At the r²SCAN+rVV10 level, C10H12Cl2O4 in P2_1/c, monoclinic shows an electron effective mass m_e* along the c direction of 1.8 m_0 and an electron effective mass along b of 6.4 m_0.
At the r2SCAN level, Ni5B3 in Amm2, orthorhombic shows a volumetric mass density of 7.92 g/cc, an energy relative to competing phases of 46 meV atom⁻¹, a cohesive energy per atom of 5.47 eV per atom and a density of states at the Fermi energy of 0.47 per eV per atom.
At the HSE06 level, Au2AgGa in P4/mmm shows a calculated bandgap of 0.00 eV.
According to r2SCAN, CuY2Si3 in P6/mmm, hexagonal has a λ at the reflectance dip of 410 nm and a dip reflectance of 41 %.